DFT results

## TiCoPtAl [#216]
r²SCAN results
energy above the hull (EAH): 0.0 meV per atom
E_coh per atom: 5.55 eV atom⁻¹
density of states at the Fermi level: 0.19 per eV per atom
band-structure Sommerfeld coefficient γ_band: 1.76 mJ/(mol K²)
density ρ: 9.78 g/cm3
formation enthalpy with spin-orbit coupling: -0.873 eV atom⁻¹

## PtInAl [#62]
r²SCAN results
energy above the hull (EAH): 97 meV per atom
E_coh per atom: 4.60 eV atom⁻¹
density of states at the Fermi level: 0.34 per eV per atom
band-structure Sommerfeld coefficient γ_band: 2.43 mJ/(mol K²)
density ρ: 10.53 g/cm3
formation enthalpy with spin-orbit coupling: -0.694 eV atom⁻¹

## Y2Pd4Ga3Ge [P-4m2]
r²SCAN results
energy above the hull (EAH): 56 meV per atom
E_coh per atom: 4.52 eV atom⁻¹
density of states at the Fermi level: 0.47 per eV per atom
band-structure Sommerfeld coefficient γ_band: 11.1 mJ/(mol K²)
density ρ: 8.05 g/cm3

## LaAg6Sn6 [#71]
r²SCAN results
energy above the hull (EAH): 74 meV per atom
E_coh per atom: 3.24 eV atom⁻¹
density of states at the Fermi level: 0.33 per eV per atom
band-structure Sommerfeld coefficient γ_band: 10.0 mJ/(mol K²)
density ρ: 8.53 g/cm3
formation enthalpy with spin-orbit coupling: -0.107 eV atom⁻¹

## CuCl5 [P2/m]
r2SCAN+rVV10 results
energy above the hull (EAH): 104 meV per atom
E_coh per atom: 2.18 eV atom⁻¹
density of states at the Fermi level: 0.56 per eV per atom
band-structure Sommerfeld coefficient γ_band: 7.86 mJ/(mol K²)
density ρ: 2.85 g/cm3

## Ta3Cr3N [#227]
r²SCAN results
energy above the hull (EAH): 40 meV per atom
E_coh per atom: 5.99 eV atom⁻¹
density of states at the Fermi level: 0.60 per eV per atom
band-structure Sommerfeld coefficient γ_band: 9.94 mJ/(mol K²)
density ρ: 12.76 g/cm3
formation enthalpy with spin-orbit coupling: -0.408 eV atom⁻¹

## PuRuB2 [#62]
r²SCAN results
energy above the hull (EAH): 0.0 meV per atom
E_coh per atom: 6.03 eV atom⁻¹
density of states at the Fermi level: 0.52 per eV per atom
band-structure Sommerfeld coefficient γ_band: 4.88 mJ/(mol K²)
density ρ: 12.19 g/cm3
formation enthalpy with spin-orbit coupling: -0.583 eV atom⁻¹

## Zr4GeSb [P4/mcc]
r²SCAN results
energy above the hull (EAH): 86 meV per atom
E_coh per atom: 5.58 eV atom⁻¹
density of states at the Fermi level: 0.39 per eV per atom
band-structure Sommerfeld coefficient γ_band: 5.46 mJ/(mol K²)
density ρ: 7.24 g/cm3
formation enthalpy with spin-orbit coupling: -0.715 eV atom⁻¹

## Ag3Ga2Al [#59]
r²SCAN results
energy above the hull (EAH): 48 meV per atom
E_coh per atom: 2.97 eV atom⁻¹
density of states at the Fermi level: 0.25 per eV per atom
band-structure Sommerfeld coefficient γ_band: 3.54 mJ/(mol K²)
density ρ: 8.11 g/cm3

## CaCoSi3 [#65]
r²SCAN results
energy above the hull (EAH): 96 meV per atom
E_coh per atom: 4.55 eV atom⁻¹
density of states at the Fermi level: 0.50 per eV per atom
band-structure Sommerfeld coefficient γ_band: 5.90 mJ/(mol K²)
density ρ: 3.66 g/cm3

## HfNb2AlC2 [#194]
r²SCAN results
energy above the hull (EAH): 0.0 meV per atom
E_coh per atom: 7.10 eV atom⁻¹
density of states at the Fermi level: 0.25 per eV per atom
band-structure Sommerfeld coefficient γ_band: 3.60 mJ/(mol K²)
density ρ: 8.28 g/cm3
formation enthalpy with spin-orbit coupling: -0.763 eV atom⁻¹

## Ti3MoC3 [Cmcm]
r²SCAN results
energy above the hull (EAH): 81 meV per atom
E_coh per atom: 6.83 eV atom⁻¹
density of states at the Fermi level: 0.28 per eV per atom
band-structure Sommerfeld coefficient γ_band: 4.69 mJ/(mol K²)
density ρ: 5.81 g/cm3

## Ti2Co3Al [#65]
r²SCAN results
energy above the hull (EAH): 52 meV per atom
E_coh per atom: 5.01 eV atom⁻¹
density of states at the Fermi level: 0.32 per eV per atom
band-structure Sommerfeld coefficient γ_band: 4.50 mJ/(mol K²)
density ρ: 6.53 g/cm3

## CaPt2In7 [#139]
r²SCAN results
energy above the hull (EAH): 5 meV per atom
E_coh per atom: 3.56 eV atom⁻¹
density of states at the Fermi level: 0.30 per eV per atom
band-structure Sommerfeld coefficient γ_band: 7.1 mJ/(mol K²)
density ρ: 8.85 g/cm3
formation enthalpy with spin-orbit coupling: -0.531 eV atom⁻¹

## LiNdSn2 [#63]
r²SCAN results
remark: 4f levels left out
energy above the hull (EAH): 30 meV per atom
density of states at the Fermi level: 0.26 per eV per atom
band-structure Sommerfeld coefficient γ_band: 2.40 mJ/(mol K²)
density ρ: 6.64 g/cm3
formation enthalpy with spin-orbit coupling: -0.639 eV atom⁻¹

## RhZnGa [#47]
r²SCAN results
energy above the hull (EAH): 28 meV per atom
E_coh per atom: 3.76 eV atom⁻¹
density of states at the Fermi level: 0.27 per eV per atom
band-structure Sommerfeld coefficient γ_band: 1.92 mJ/(mol K²)
density ρ: 7.91 g/cm3

## Ca3Ag8Sn [#160]
r²SCAN results
energy above the hull (EAH): 66 meV per atom
E_coh per atom: 2.94 eV atom⁻¹
density of states at the Fermi level: 0.30 per eV per atom
band-structure Sommerfeld coefficient γ_band: 8.5 mJ/(mol K²)
density ρ: 7.15 g/cm3
formation enthalpy with spin-orbit coupling: -0.240 eV atom⁻¹

## Y3NiAg [#12]
r²SCAN results
energy above the hull (EAH): 64 meV per atom
E_coh per atom: 4.20 eV atom⁻¹
density of states at the Fermi level: 0.87 per eV per atom
band-structure Sommerfeld coefficient γ_band: 10.30 mJ/(mol K²)
density ρ: 5.81 g/cm3

## MnPt6Au [#123]
r²SCAN results
energy above the hull (EAH): 30 meV per atom
E_coh per atom: 5.33 eV atom⁻¹
density of states at the Fermi level: 0.82 per eV per atom
band-structure Sommerfeld coefficient γ_band: 15.44 mJ/(mol K²)
density ρ: 19.2 g/cm3
formation enthalpy with spin-orbit coupling: -0.226 eV atom⁻¹

## Ag9Zn2In [#123]
r²SCAN results
energy above the hull (EAH): 18 meV per atom
E_coh per atom: 2.62 eV atom⁻¹
density of states at the Fermi level: 0.28 per eV per atom
band-structure Sommerfeld coefficient γ_band: 7.8 mJ/(mol K²)
density ρ: 9.84 g/cm3

## NbVWMo [#216]
r²SCAN results
energy above the hull (EAH): 58 meV per atom
E_coh per atom: 6.23 eV atom⁻¹
density of states at the Fermi level: 0.72 per eV per atom
band-structure Sommerfeld coefficient γ_band: 6.84 mJ/(mol K²)
density ρ: 11.25 g/cm3
formation enthalpy with spin-orbit coupling: -0.045 eV atom⁻¹

## Mg8Rh2Zn [#12]
r²SCAN results
energy above the hull (EAH): 41 meV per atom
E_coh per atom: 2.63 eV atom⁻¹
density of states at the Fermi level: 0.28 per eV per atom
band-structure Sommerfeld coefficient γ_band: 7.3 mJ/(mol K²)
density ρ: 3.86 g/cm3

## Fe6NiP4 [P-6m2]
r²SCAN results
energy above the hull (EAH): 107 meV per atom
E_coh per atom: 4.47 eV atom⁻¹
density of states at the Fermi level: 0.51 per eV per atom
band-structure Sommerfeld coefficient γ_band: 13.2 mJ/(mol K²)
density ρ: 6.86 g/cm3

## AgAl [#129]
r²SCAN results
energy above the hull (EAH): 17 meV per atom
E_coh per atom: 3.26 eV atom⁻¹
density of states at the Fermi level: 0.24 per eV per atom
band-structure Sommerfeld coefficient γ_band: 1.14 mJ/(mol K²)
density ρ: 6.79 g/cm3